At the r²SCAN+rVV10 level, Al2 S2 Te1 (Cc) shows a magnetic moment of 0.00 μB per formula unit.

According to r²SCAN, Al1 B2 Bi1 O6 (R-3) has a magnetic moment of 0.00 μB per formula unit.

At the r²SCAN level, the cerium iron hydride CeFeH5 (Immm) shows a magnetic moment of 0.38 μB per formula unit.

At the r²SCAN+U level, the lithium thallium nickel oxide Li3Tl2NiO6 (C2/m) shows a magnetic moment of 0.00 μB per formula unit.

According to r²SCAN, intermetallic YCr4Fe8 (I4/mmm) has a magnetic moment of 15.42 μB per formula unit.

According to r²SCAN+rVV10, B4 Co1 Ir10 Mg4 Ni1 (P4/m) (remark: another spin order may be lower) has a magnetic moment of 4.21 μB per formula unit.

At the r²SCAN0 level, Ba24Sr7PrO32 (R3m) (remark: 4f moments left out) shows a magnetic moment of 0.00 μB per formula unit.

At the r²SCAN+U level, vanadia (Cc) shows a magnetic moment of 0.00 μB per formula unit.

At the r²SCAN+U+rVV10 level, C10H16CoO10 (P-1) shows a magnetic moment of 3.00 μB per formula unit.

According to WC, intermetallic FeRhCu2 (P4/mmm) (remark: another spin order may be lower) has a magnetic moment of 3.85 μB per formula unit.

According to r²SCAN, CsCl-type CaTl (Pm-3m) has a magnetic moment of 0.00 μB per formula unit.

At the r²SCAN level, KNaSmTaO5 (P4/nmm) (remark: other calculations of this phase find no net moment) shows a magnetic moment of 5.00 μB per formula unit.